DFT results

r²SCAN+rVV10 shifted to the HSE06 gap gives Br1 Cl1 K2 (space group R-3m) a photon energy at which the direct absorption coefficient reaches 1 μm⁻¹ of 5.89 eV, a computed absorption edge offset above Eg of 0.03 eV, a photon energy at which the direct absorption coefficient reaches 10 μm⁻¹ of 6.84 eV, an α at 589 nm (direct transitions only) of 0.00 per μm and a theoretical maximum power conversion efficiency of a 0.5 μm thick solar cell from direct absorption of 0.0 %.

r²SCAN+rVV10 shifted to the HSE06 gap predicts that C5H8ClN3 (space group C2/m) has a photon energy at which the direct absorption coefficient reaches 1 μm⁻¹ of 3.84 eV, a computed absorption edge offset above Eg of 0.12 eV, a photon energy at which the direct absorption coefficient reaches 10 μm⁻¹ of 3.87 eV, an α at 589 nm (direct transitions only) of 0.00 per μm and a theoretical maximum power conversion efficiency of a 0.5 μm thick solar cell from direct absorption of 0.2 %.

r²SCAN shifted to the HSE06 gap predicts that Ca5 N6 Ti2 (space group C2/c) has a photon energy at which the direct absorption coefficient reaches 1 μm⁻¹ of 3.02 eV, a computed absorption edge offset above Eg of 0.23 eV, a photon energy at which the direct absorption coefficient reaches 10 μm⁻¹ of 3.45 eV, an α at 589 nm (direct transitions only) of 0.00 per μm and a theoretical maximum power conversion efficiency of a 0.5 μm thick solar cell from direct absorption of 3.9 %.

r²SCAN shifted to the HSE06 gap gives Na2 O6 Pd1 Tl2 (space group C2/m) a photon energy at which the direct absorption coefficient reaches 1 μm⁻¹ of 3.36 eV, a computed absorption edge offset above Eg of 0.61 eV, a photon energy at which the direct absorption coefficient reaches 10 μm⁻¹ of 3.62 eV, an α at 589 nm (direct transitions only) of 0.00 per μm and a theoretical maximum power conversion efficiency of a 0.5 μm thick solar cell from direct absorption of 1.7 %.

r²SCAN+rVV10 shifted to the HSE06 gap gives Cl6 Cs1 Hg2 Li1 (space group R-3) a photon energy at which the direct absorption coefficient reaches 1 μm⁻¹ of 4.36 eV, a computed absorption edge offset above Eg of 0.45 eV, a photon energy at which the direct absorption coefficient reaches 10 μm⁻¹ of 4.79 eV, an α at 589 nm (direct transitions only) of 0.00 per μm and a theoretical maximum power conversion efficiency of a 0.5 μm thick solar cell from direct absorption of 0.0 %.

r²SCAN shifted to the HSE06 gap predicts that O6 Sr1 Te2 (space group P312) has a photon energy at which the direct absorption coefficient reaches 1 μm⁻¹ of 3.76 eV, a computed absorption edge offset above Eg of 0.49 eV, a photon energy at which the direct absorption coefficient reaches 10 μm⁻¹ of 3.81 eV, an α at 589 nm (direct transitions only) of 0.00 per μm and a theoretical maximum power conversion efficiency of a 0.5 μm thick solar cell from direct absorption of 0.3 %.

r²SCAN shifted to the HSE06 gap gives Ba2 Ca1 O6 Pd3 (space group Fmmm) a photon energy at which the direct absorption coefficient reaches 1 μm⁻¹ of 3.37 eV, a computed absorption edge offset above Eg of 0.31 eV, a photon energy at which the direct absorption coefficient reaches 10 μm⁻¹ of 4.03 eV, an α at 589 nm (direct transitions only) of 0.00 per μm and a theoretical maximum power conversion efficiency of a 0.5 μm thick solar cell from direct absorption of 2.1 %.